Formula, Space group, Theory, Result
Ca₂Ge₃F₁₅, P1, r2SCAN+rVV10, unit-cell volume 528.8 Å³; number of atoms in the cell 40
ScIrSi₃, I4mm, HSE, unit-cell volume (Z = 2) 160.9 Å³; volume per atom 16.09 Å³